Formula; Symmetry; Functional; Result
Ag10Pd2Ba; Fmmm, No. 69; DFT-r2SCAN; (ρλ)_max (worst transport axis) 18.6 ×10⁻¹⁶ Ω m²
Sr2Ca; C2/m; DFT-r2SCAN; (ρλ)_max (worst transport axis) 208 ×10⁻¹⁶ Ω m²
Al3Cr2Mo4C3; C2/c, No. 15; DFT-r2SCAN; "(ρλ)_max (worst transport axis) 29.8 ×10⁻¹⁶ Ω m²; transport spin polarisation -56 %"
Ga2Pd2Mg; P4/mbm, No. 127; DFT-r2SCAN; (ρλ)_max (worst transport axis) 21.4 ×10⁻¹⁶ Ω m²
In3CuCa2; Cm, No. 8; DFT-r2SCAN; (ρλ)_max (worst transport axis) 24.3 ×10⁻¹⁶ Ω m²
Ti2HfC; Cmmm, No. 65; DFT-r2SCAN; (ρλ)_max (worst transport axis) 16.1 ×10⁻¹⁶ Ω m²
Zn2Ru2P; P4/mbm, No. 127; DFT-r2SCAN; (ρλ)_max (worst transport axis) 41.8 ×10⁻¹⁶ Ω m²
erbium monosilicide; Cmcm, No. 63; DFT-r2SCAN; (ρλ)_max (worst transport axis) 52.0 ×10⁻¹⁶ Ω m²
In2PtMg8; Immm, No. 71; DFT-r2SCAN; (ρλ)_max (worst transport axis) 17.2 ×10⁻¹⁶ Ω m²
SrC8; P6/mmm, No. 191; DFT-r2SCAN; (ρλ)_max (worst transport axis) 78.1 ×10⁻¹⁶ Ω m²
Y2Ni4RhSi3; P-4m2; DFT-r2SCAN; (ρλ)_max (worst transport axis) 22.4 ×10⁻¹⁶ Ω m²
In5ZrSc6; Immm, No. 71; DFT-r2SCAN; "(ρλ)_max (worst transport axis) 42.0 ×10⁻¹⁶ Ω m²; transport spin polarisation -11 %"
NbSn2; P6222; DFT-r2SCAN; (ρλ)_max (worst transport axis) 22.5 ×10⁻¹⁶ Ω m²
GaIr2; P2/m, No. 10; DFT-r2SCAN; (ρλ)_max (worst transport axis) 14.8 ×10⁻¹⁶ Ω m²
Cu2ZnAlSe4; I-42m; DFT-r2SCAN; (ρλ)_max (worst transport axis) 29.0 ×10⁻¹⁶ Ω m²
AuBaSb; P-6m2, No. 187; r²SCAN+rVV10; (ρλ)_max (worst transport axis) 254 ×10⁻¹⁶ Ω m²